1. Ti3Te (P63/mmc): DFT (r2SCAN) volume of the unit cell (Z = 2) 140.2 Å³
2. kesterite Cu2MnGeS4: DFT (PBEsol) volume of the unit cell (16 atoms) 293.6 Å³
3. Ti3Hf (Cmcm, orthorhombic): DFT (PBEsol) volume of the unit cell 286.1 Å³, number of formula units Z 4, volume per atom 17.88 Å³
4. InGaAlN3 (Pmm2, orthorhombic): DFT (r2SCAN) volume of the unit cell 148.0 Å³, number of atoms in the cell 12
5. InAl4NP4 (R3m, rhombohedral): DFT (r2SCAN) volume of the unit cell (hexagonal axes, 30 atoms) 578.9 Å³, volume per atom 19.30 Å³
6. Pb2LaNbO6 (Fm-3m): DFT (PBEsol) volume of the unit cell (40 atoms) 630.2 Å³, volume per atom 15.75 Å³
7. TiMoAg3Al3 (Pmmm, orthorhombic): EAM (force field) volume of the unit cell 137.4 Å³, number of formula units Z 1
8. WMn22B6 (F-43m): DFT (PBE) volume of the unit cell 1170 Å³, number of formula units Z 4
9. Sc2Mo4Si5 (Ibam): DFT (r2SCAN) volume of the unit cell 667.5 Å³, number of atoms in the cell 44
10. KCu4P3 (R-3m): DFT (r2SCAN) volume of the unit cell (hexagonal axes) 414.8 Å³, number of atoms in the cell 24
11. Tl3(TeO3)F (R3, rhombohedral): r2SCAN+rVV10 volume of the unit cell (hexagonal axes, 24 atoms) 495.4 Å³, volume per atom 20.64 Å³
12. ordered Ga0.6Al0.4Sb (R3m, rhombohedral): DFT (PBEsol) volume of the unit cell (hexagonal axes) 863.8 Å³, number of atoms in the cell 30, volume per atom 28.79 Å³
13. α-PbO2-type GeO2 (Pbcn): DFT (PBEsol) volume of the unit cell (Z = 4) 110.8 Å³
14. PdAuNiSn2 (P3m1, trigonal): PET-OMat-S (machine-learned potential) volume of the unit cell (5 atoms) 94.62 Å³
15. rock-salt InAs: GFN1-xTB (tight binding) volume of the unit cell 155.8 Å³, number of formula units Z 4, volume per atom 19.48 Å³
16. Rb3BF6 (Fm-3m): DFT (PBE) volume of the unit cell 653.2 Å³, number of atoms in the cell 40
17. ordered In0.75Al0.25As0.25Sb0.75 (Pm, monoclinic): DFT (PBEsol) volume of the unit cell 252.1 Å³, number of atoms in the cell 8
18. CrPt (P4/mmm): PET-OMat-S (machine-learned potential) volume of the unit cell 26.92 Å³, number of atoms in the cell 2
19. In5PAs4 (I4/mmm): PET-MAD-S 1.6 (machine-learned potential) volume of the unit cell (20 atoms) 450.6 Å³, volume per atom 22.53 Å³
20. Rb2CdPdF6 (Fm-3m, cubic): DFT (r2SCAN) volume of the unit cell (40 atoms) 666.8 Å³, volume per atom 16.67 Å³
21. Ga5As3Se3 (Pmm2, orthorhombic): DFT (r2SCAN) volume of the unit cell 264.8 Å³, number of formula units Z 1
22. Cr2RuB2 (Cmcm, orthorhombic): DFT (PBE) volume of the unit cell (40 atoms) 383.2 Å³
23. rock-salt KI: PET-OMat-S (machine-learned potential) volume of the unit cell 371.4 Å³, number of atoms in the cell 8
24. MgSn2O5 (Cmcm, orthorhombic): hybrid DFT (HSE06) volume of the unit cell 413.4 Å³, number of atoms in the cell 32